According to r2SCAN with independent particles and HSE06's gap, at 821 nm, ordered In$_{0.5}$Ga$_{0.5}$Se [R3m, no. 160] (gap: HSE06, wavelength: 821, thickness: 500) (remark: on HSE06's gap) has a refractive index n (λ = 821 nm) of 2.82 and a birefringence value (Δn) at λ = 821 nm of 0.185.